First-principles data

r2SCAN gives Sr$_{3}$MgIr$_{2}$O$_{9}$ (P$\bar{3}$m1) a Fermi-level density of states g(E$_{F}$) in the presence of SOC of 0.20 per eV per atom.
WC predicts that platinum triiodide (P321) has a density of electronic states g(E) within roughly 0.4 eV on either side of the Fermi level of 0.801 states/eV per atom.
r2SCAN+rVV10 predicts that BaPd$_{2}$Se$_{4}$ (P2$_{1}$/m) has a shortest Se–Se bond length of 2.41 Å, a minimum Pd–Se interatomic distance of 2.45 Å and a minimum Ba–Se interatomic distance of 3.27 Å.
PBEsol predicts that RuRhPtAl$_{3}$ (Amm2) (+3% biaxial strain parallel to (001)) has a cell volume per atom of 13.9 Å³/atom.
r2SCAN gives K$_{3}$AgMo$_{4}$O$_{12}$ (Im$\bar{3}$m) a calculated energy gap of 0.00 eV.
r2SCAN+rVV10 shifted to the HSE06 gap predicts that Cl8CsInZn2 (#148) has a refractive index n (λ → ∞) of 1.79, a high-frequency dielectric constant of 3.21, a 589 nm refractive index of 1.82, a long-wavelength birefringence of 0.004, a 589 nm birefringence of 0.006 and an Abbe number V$_{d}$ of 34.
MS-B86bl gives a neutral iridium-site vacancy (next to 12 Ir) in Ir$_{7}$Pt (Fm$\bar{3}$m) (32 atoms per supercell) a density of electronic states g(E) within roughly 0.4 eV on either side of the Fermi level of 1.083 states/eV per atom.
r2SCAN+rVV10 with HSE06 band edges gives a film of YTaO$_{4}$(010) on TiO$_{2}$(100) [P4$_{2}$/mnm] a valence-band edge of the film above that of the substrate of -0.639 eV and a conduction-band edge of the film above that of the substrate of 1.62 eV.
r2SCAN gives Sc3InS6 (R3) an ε(0) of 20.8.
PBEsol gives La$_{2}$Zr$_{2}$O$_{5}$Te$_{2}$ (I4/mmm) a calculated direct band gap of 0.610 eV.
r2SCAN predicts that SrThN2 (P63/mmc) has a formation energy relative to the convex hull of 21 meV atom⁻¹, an energy of cohesion of 5.84 eV atom⁻¹, a mass per unit volume of 7.90 g/cc and a formation enthalpy with spin-orbit coupling of -1.516 eV atom⁻¹.
HSE06 predicts that the oxygen self-interstitial in non-crystalline TeO$_{2}$ (⟨…⟩ over sites) (remark: this method failed its lab check; a learned potential made the glass; the carrier often lies away from the defect) has a trap level E$_{t}$ − E$_{v}$ (+1/0) of 0.61 eV and a trap depth E$_{c}$ − E$_{t}$ (+1/0) of 3.31 eV.
r2SCAN+rVV10 predicts that Sr$_{2}$HfSe$_{4}$ (Pbam) has a hole effective mass along the b axis of 0.45 m₀, a c-axis hole mass m$_{h}$,c of 0.62 m₀ and a hole mass along the a-axis of 1.3 m₀.
r2SCAN+rVV10 shifted to the HSE06 gap predicts that Cu$_{2}$Cd$_{3}$Br$_{8}$ (C2/m) has a refractive index n (λ → ∞) of 2.02, a high-frequency dielectric constant of 4.07, a 589 nm refractive index of 2.08, a long-wavelength birefringence of 0.057, a 589 nm birefringence of 0.065 and an Abbe number V$_{d}$ of 21.
DD-r2SCANH with spin-orbit coupling gives rock-salt strontium selenide (Fm$\bar{3}$m) (geometry from r2SCAN plus rVV10 nonlocal correlation) a calculated smallest direct gap of 4.32 eV. In the lab, SrSe (Fm-3m) shows a smallest direct gap of 4.47 eV (NaCl structure, 2 K, at X).
r2SCAN predicts that Hf$_{3}$NiIr$_{2}$Ga$_{2}$Al (Amm2) has an elastic constant C$_{11}$ of 231 GPa, an elastic constant C$_{12}$ of 135 GPa, an elastic constant C$_{13}$ of 139 GPa, an elastic constant C$_{22}$ of 303 GPa, an elastic constant C$_{23}$ of 120 GPa and an elastic constant C$_{33}$ of 302 GPa.
r2SCAN+rVV10 predicts that LiScBr4 (P2/m) has an electron band mass of 1.60 m₀.
r2SCAN gives Na$_{2}$LiRhCl$_{6}$ (R3) (uniaxial [0001] strain of +1.6%, laterally clamped) (remark: without LO-TO splitting) a highest Γ-point phonon frequency of 322 cm^-1.
HSEsol gives MgIn$_{4}$Se$_{7}$ (P2$_{1}$) a calculated energy gap of 1.69 eV.
r2SCAN predicts that CoNi$_{2}$Zn (Cmmm) has a minimum Co–Ni interatomic distance of 2.49 Å and a minimum Ni–Zn interatomic distance of 2.49 Å.
r2SCAN gives YMg$_{2}$AgAu$_{4}$ (R$\bar{3}$m) an absorption cross section per particle volume (C$_{abs}$/V) for a small sphere immersed in water, 400 to 700 nm of 21 μm²/μm³ and an absorption cross section per particle volume (C$_{abs}$/V) for a small sphere immersed in water, 700 to 1350 nm of 3.8 μm²/μm³.
LDA predicts that Rb$_{2}$ZnO$_{2}$ (I4/mmm) has an enthalpy of formation of -1.49 eV atom⁻¹.
r2SCAN+rVV10 gives a KI(100)/polar orthorhombic ZrO$_{2}$(100) stack a work of separation W$_{sep}$ of 0.40 J/m², a shortest distance across the interface of 2.89 Å and an interface dipole potential of -1.02 eV.
HSE06+SOC gives n-type conduction in layered perovskite strontium pyroniobate (Cmc2$_{1}$) a peak thermoelectric power factor per relaxation time at 300 K for a thermopower magnitude of 100 μV/K or more of 4.8 ×10¹⁰ W/(m K² s).